Computed values

Compound	Space group	Theory	Cell volume (Z = 4) [Å³]
niobium phosphide (Nb₂P₃)	Cmcm, no. 63	DFT (r2SCAN)	322.2